Calculated properties

compound, symmetry, case, functional, remark, result
bixbyite diindium trioxide, -, pair made of a vacancy on the oxygen sublattice and a vacancy on the oxygen sublattice, PBE0, -, (+4/+2) level relative to the valence band maximum 1.91 eV
Mg2Ge3O8, "C2/m, No. 12", antisite germanium on the magnesium sublattice, r2SCAN with HSE06 band edges, further charges may be stable, (+2/0) level relative to the valence band maximum 3.59 eV; (+2/0) level's depth below the conduction band minimum 1.73 eV
Bi2(SeO3)3, P21/c, "Sn on Bi's site, site 4e at 0.33 0.13 0.69", r2SCAN with HSE06 band edges, -, (+1/-1) level relative to the valence band maximum 2.44 eV; (+1/-1) level's depth below the conduction band minimum 2.34 eV
4H-SiC, P63mc, Cl on C's site next to Ga on Si's site, HSE06, -, (+2/+1) level relative to the valence band maximum 2.23 eV; (+2/+1) level's depth below the conduction band minimum 0.91 eV; (+1/0) level relative to the valence band maximum 2.50 eV; (+1/0) level's depth below the conduction band minimum 0.64 eV; (0/-1) level relative to the valence band maximum 3.00 eV; (0/-1) level's depth below the conduction band minimum 0.14 eV
half-Heusler LaPdBi, -, tin on the bismuth site, HSE06, -, (0/-1) level relative to the valence band maximum 0.00 eV; (0/-1) level's depth below the conduction band minimum 0.48 eV
InGeO3, "P-31m, No. 162", nitrogen on the oxygen site, HSE06, -, (0/-1) level relative to the valence band maximum 1.78 eV; (0/-1) level's depth below the conduction band minimum 0.96 eV
Ag4HgGe2S7, "Cc, No. 9", "antisite mercury on the silver sublattice, 4a position with (x, y, z) = (0.06, 0.28, 0.36)", r2SCAN with HSE06 band edges, -, (+1/0) level relative to the valence band maximum 1.61 eV; (+1/0) level's depth below the conduction band minimum 0.01 eV
Al4SnO7, "Pmn2_1, No. 31", hydrogen in an interstitial position, HSE06, -, (+1/-1) level relative to the valence band maximum 3.34 eV; (+1/-1) level's depth below the conduction band minimum 1.33 eV